Compound	Symmetry	Method	Mean atomic volume [Å³/atom]
MoOF<sub>3</sub>	No. 8	r2SCAN+U+rVV10	12.4